Computed values

Q: What does the RPA on the volume (on r2SCAN's orbitals) give for Tl2RaGeTe4 in P-421c, tetragonal?
A: The volume by the RPA is 35.60 Å³ per atom.

Task: estimate the the RPA on the volume (on r2SCAN's orbitals) result for HfCuSiAs in P4/nmm, tetragonal.
Answer: volume by the RPA 15.92 Å³ per atom